compound, space group, functional, spin polarisation of current [%]
NaAg2F4, I41/amd, r²SCAN, -100
Li₂AgZnF₈, "Cmmm, orthorhombic", r²SCAN, 24
Li₂USeS₂, "C2/m, monoclinic", r²SCAN, 100
Tl₃Pu₂Br₈, "C2/m, monoclinic", r²SCAN+U, 100
Cu₂Ti₃V(PO₄)₆, "P1, triclinic", r²SCAN+U, 100